Tl2AgF8 (C2/m) | DFT (r2SCAN) | magnetic moment 0.00 μB per formula unit
CoPdAgIn (Pmmm, No. 47) | vdW-DF-C09 (remark: doubtful: it relaxed to a cell whose proportions differ from the given one's by over 8%; another spin order may be lower) | magnetic moment 0.99 μB per formula unit
NbGeAs3 (R3m) | hybrid DFT (HSE06) | magnetic moment 0.00 μB per formula unit
Fe₃Zn (R3̄m, No. 166) | DFT (PBEsol) (remark: another spin order may be lower) | magnetic moment 3.53 μB per formula unit
MgPtMoO6 (P-421m) | DFT (r2SCAN) | magnetic moment 0.00 μB per formula unit
Pr₄IrAl (F4̄3m, No. 216) | DFT (r2SCAN) (remark: 4f moments left out) | magnetic moment 0.00 μB per formula unit
MoCl4 (P-1) | r2SCAN+U+rVV10 | magnetic moment 0.00 μB per formula unit
SrSnAs2 (R-3m) | DFT (r2SCAN) | magnetic moment 0.00 μB per formula unit
Ba2Cu7S6 (Amm2) | DFT (r2SCAN) | magnetic moment 0.00 μB per formula unit
YbPtAs (P6₃/mmc, No. 194) | DFT (r2SCAN) | magnetic moment 0.00 μB per formula unit
Hf₂SiO₆ (C2/c, No. 15) | DFT (PBE) | magnetic moment 0.00 μB per formula unit
Fe₉ZnCd₂ (Cmmm, No. 65) | hybrid DFT (HSE06) (remark: another spin order may be lower) | magnetic moment 25.98 μB per formula unit
CdZnGa3As3Se2 (C2) | r2SCAN+rVV10 | magnetic moment 0.00 μB per formula unit
LiCr2F6 (P42/mmc) | r2SCAN+U (remark: the magnetic order is undecided) | magnetic moment 0.00 μB per formula unit
CdZnGa₄S₈ (P4̄, No. 81) | r2SCAN+rVV10 | magnetic moment 0.00 μB per formula unit
ScBiFe₂O₆ (R3, No. 146) | DFT (PBE) (remark: not the ground state) | magnetic moment 9.98 μB per formula unit